DFT-HSE06 predicts that trigonal TlLaSe2 (P-3m1, no. 164) has a calculated energy gap of 1.47 eV. DFT-HSE06 predicts that cubic Rb2NaScF6 (Fm-3m, no. 225) has a calculated energy gap of 9.38 eV.